First-principles data

Calculations on rhombohedral LaAlO3 (R-3c) (temperature: 600) with HSE06 yield a lattice contribution to the thermal conductivity at 600 K, maximum over all directions (Boltzmann transport, HSE06) of 5.65 W/(m·K), an orientation-averaged phonon thermal conductivity at 600 K excluding phonon-isotope scattering (BTE with the HSE06 hybrid functional) of 4.98 W/(m·K), a HSE06-BTE ratio of four-phonon to total scattering for heat-conducting modes at T = 600 K of 18.0 %, a phonon MFP at 50% of cumulative κ_L at 600 K from the HSE06 Boltzmann transport equation of 1.6 nm, a lattice thermal conductivity κ_a at 600 K (Boltzmann transport, HSE06 hybrid functional) of 4.64 W/(m·K) and a lattice thermal conductivity along the b axis at 600 K from the Boltzmann transport equation with HSE06 of 4.64 W/(m·K).